First-principles data

Formula, Symmetry, Theory, Result
MoW2TaB4, Pmm2, r²SCAN, resistivity times mean free path along worst axis 11.9 ×10⁻¹⁶ Ω m²
GaMn4Ta3, P4/mmm, r²SCAN, resistivity times mean free path along worst axis 113 ×10⁻¹⁶ Ω m²; spin polarisation of current -1 %
AuRh2Mg3, Cmmm, r²SCAN, resistivity times mean free path along worst axis 24.8 ×10⁻¹⁶ Ω m²
In3Ag2CuMg3, P-62m, r²SCAN, resistivity times mean free path along worst axis 14.8 ×10⁻¹⁶ Ω m²
Cu4Ni2Y3, C2/m, r²SCAN, resistivity times mean free path along worst axis 16.4 ×10⁻¹⁶ Ω m²
Zn2AuLa6, Fmmm, r²SCAN, resistivity times mean free path along worst axis 30.0 ×10⁻¹⁶ Ω m²; spin polarisation of current 9 %
Rb5Au2Te, I4/mcm, r²SCAN, resistivity times mean free path along worst axis 120 ×10⁻¹⁶ Ω m²
Pt6Pd6La, Immm, r²SCAN, resistivity times mean free path along worst axis 13.5 ×10⁻¹⁶ Ω m²